First-principles data

At the DFT (r2SCAN) level, Ti<sub>7</sub>SiN<sub>8</sub> (#225) shows a rms displacement along one axis at 298 K (Ti) of 0.059 Å, a rms displacement along one axis at 298 K (Si) of 0.060 Å and a rms displacement along one axis at 298 K (N) of 0.059 Å. According to DFT (r2SCAN), CaLaGaO<sub>4</sub> (#62) has a rms displacement along one axis at 298 K (Ca) of 0.080 Å, a rms displacement along one axis at 298 K (La) of 0.074 Å, a rms displacement along one axis at 298 K (Ga) of 0.074 Å and a rms displacement along one axis at 298 K (O) of 0.086 Å. According to DFT (r2SCAN), Li2RuF6 (P42/mnm) has a rms displacement along one axis at 298 K (Li) of 0.124 Å, a rms displacement along one axis at 298 K (Ru) of 0.076 Å and a rms displacement along one axis at 298 K (F) of 0.109 Å. At the r2SCAN+rVV10 level, GaSiTe<sub>3</sub> (#162) shows a rms displacement along one axis at 298 K (Ga) of 0.150 Å, a rms displacement along one axis at 298 K (Si) of 0.122 Å and a rms displacement along one axis at 298 K (Te) of 0.128 Å. At the DFT (r2SCAN) level, MnFe<sub>15</sub> (#221) shows a rms displacement along one axis at 298 K (Mn) of 0.070 Å and a rms displacement along one axis at 298 K (Fe) of 0.066 Å. According to DFT (r2SCAN), BaBiPtO<sub>6</sub> (#149) has a rms displacement along one axis at 298 K (Ba) of 0.106 Å, a rms displacement along one axis at 298 K (Bi) of 0.090 Å, a rms displacement along one axis at 298 K (Pt) of 0.084 Å and a rms displacement along one axis at 298 K (O) of 0.114 Å. At the r2SCAN+rVV10 level, michenerite (BiPdTe) shows a rms displacement along one axis at 298 K (Bi) of 0.093 Å, a rms displacement along one axis at 298 K (Pd) of 0.090 Å and a rms displacement along one axis at 298 K (Te) of 0.092 Å. According to DFT (r2SCAN), layered perovskite LiLaTiO<sub>4</sub> has a rms displacement along one axis at 298 K (Li) of 0.117 Å, a rms displacement along one axis at 298 K (La) of 0.070 Å, a rms displacement along one axis at 298 K (Ti) of 0.065 Å and a rms displacement along one axis at 298 K (O) of 0.089 Å. At the DFT (r2SCAN) level, Sc4N2Se3 (C2/m) shows a rms displacement along one axis at 298 K (Sc) of 0.077 Å, a rms displacement along one axis at 298 K (N) of 0.078 Å and a rms displacement along one axis at 298 K (Se) of 0.091 Å. According to DFT (r2SCAN), MgPa<sub>4</sub>O<sub>10</sub> (#87) has a rms displacement along one axis at 298 K (Mg) of 0.152 Å, a rms displacement along one axis at 298 K (Pa) of 0.055 Å and a rms displacement along one axis at 298 K (O) of 0.085 Å. At the r2SCAN+rVV10 level, Ba2SrBi2 (Cmc21) shows a rms displacement along one axis at 298 K (Ba) of 0.159 Å, a rms displacement along one axis at 298 K (Sr) of 0.141 Å and a rms displacement along one axis at 298 K (Bi) of 0.148 Å. At the DFT (r2SCAN) level, Na<sub>5</sub>Gd<sub>4</sub>Si<sub>4</sub>O<sub>16</sub>F (#82) shows a rms displacement along one axis at 298 K (Na) of 0.132 Å, a rms displacement along one axis at 298 K (Gd) of 0.068 Å, a rms displacement along one axis at 298 K (Si) of 0.068 Å, a rms displacement along one axis at 298 K (O) of 0.094 Å and a rms displacement along one axis at 298 K (F) of 0.107 Å.